With r2SCAN, we obtain for Mg2 Na3 O6 Os1 in C2/m, no. 12 a calculated direct gap E_g^dir of 1.64 eV and a calculated E_gap with SO coupling of 1.40 eV.